r2SCAN run on YbCoGa5 (No. 123) finished: unscreened intraband plasma energy = 4.29 eV, minimum unscreened ħω_p over polarizations = 3.42 eV, lowest plasmon energy = 14.89 eV, solar-weighted absorptance of an optically thick sample = 41 %, luminous transmittance of a 10 nm thick film = 15 %, hyperbolic bandwidth = 0.00 eV
r2SCAN run on Hf2Ga2Al (No. 12) finished: unscreened intraband plasma energy = 3.47 eV, minimum unscreened ħω_p over polarizations = 2.71 eV, lowest plasmon energy = 16.58 eV, solar-weighted absorptance of an optically thick sample = 46 %, luminous transmittance of a 10 nm thick film = 23 %, hyperbolic bandwidth = 0.00 eV
r2SCAN run on Sc5PTe4 (No. 166) finished: unscreened intraband plasma energy = 3.14 eV, minimum unscreened ħω_p over polarizations = 2.38 eV, lowest plasmon energy = 16.82 eV, solar-weighted absorptance of an optically thick sample = 56 %, luminous transmittance of a 10 nm thick film = 60 %, hyperbolic bandwidth = 0.00 eV
r2SCAN run on MgB (No. 166) finished: unscreened intraband plasma energy = 5.81 eV, minimum unscreened ħω_p over polarizations = 4.90 eV, lowest plasmon energy = 4.40 eV, above-plasmon transparency window width = 0.00 eV, LSPR quality factor −ε′/ε″ (λ = 633 nm) = 1.5, solar-weighted absorptance of an optically thick sample = 29 %
r2SCAN run on Mg3Ni4Ga2 (No. 12) finished: unscreened intraband plasma energy = 5.07 eV, minimum unscreened ħω_p over polarizations = 3.77 eV, lowest plasmon energy = 14.01 eV, LSPR quality factor −ε′/ε″ (λ = 633 nm) = 0.51, solar-weighted absorptance of an optically thick sample = 37 %, luminous transmittance of a 10 nm thick film = 35 %
r2SCAN+rVV10 run on Y4AuTeSe2 (No. 10) finished: unscreened intraband plasma energy = 3.01 eV, minimum unscreened ħω_p over polarizations = 2.48 eV, lowest plasmon energy = 15.27 eV, solar-weighted absorptance of an optically thick sample = 54 %, luminous transmittance of a 10 nm thick film = 49 %, hyperbolic bandwidth = 0.00 eV
r2SCAN run on Ti2MoGe (No. 123) finished: unscreened intraband plasma energy = 3.61 eV, minimum unscreened ħω_p over polarizations = 3.44 eV, lowest plasmon energy = 16.28 eV, solar-weighted absorptance of an optically thick sample = 43 %, luminous transmittance of a 10 nm thick film = 15 %, hyperbolic bandwidth = 0.00 eV
r2SCAN run on La3Rh7Sb4 (No. 12) finished: unscreened intraband plasma energy = 2.41 eV, minimum unscreened ħω_p over polarizations = 1.96 eV, lowest plasmon energy = 13.63 eV, solar-weighted absorptance of an optically thick sample = 45 %, luminous transmittance of a 10 nm thick film = 27 %, hyperbolic bandwidth = 0.00 eV
r2SCAN run on IrGaB (No. 63) finished: unscreened intraband plasma energy = 4.20 eV, minimum unscreened ħω_p over polarizations = 3.05 eV, lowest plasmon energy = 22.20 eV, solar-weighted absorptance of an optically thick sample = 50 %, luminous transmittance of a 10 nm thick film = 26 %, hyperbolic bandwidth = 0.04 eV
r2SCAN run on Y6Ge2PSe3 (C2/m) finished: unscreened intraband plasma energy = 3.21 eV, minimum unscreened ħω_p over polarizations = 3.02 eV, lowest plasmon energy = 16.14 eV, solar-weighted absorptance of an optically thick sample = 64 %, luminous transmittance of a 10 nm thick film = 46 %, hyperbolic bandwidth = 0.00 eV
r2SCAN run on Cu2Au8Zn3 (No. 65) finished: unscreened intraband plasma energy = 7.12 eV, minimum unscreened ħω_p over polarizations = 6.66 eV, LSPR quality factor −ε′/ε″ (λ = 633 nm) = 1.8, solar-weighted absorptance of an optically thick sample = 20 %, luminous transmittance of a 10 nm thick film = 33 %, hyperbolic bandwidth = 0.00 eV
r2SCAN run on LiMg3Zn (Cmcm) finished: unscreened intraband plasma energy = 5.91 eV, minimum unscreened ħω_p over polarizations = 5.59 eV, lowest plasmon energy = 11.12 eV, LSPR quality factor −ε′/ε″ (λ = 633 nm) = 0.76, solar-weighted absorptance of an optically thick sample = 25 %, luminous transmittance of a 10 nm thick film = 13 %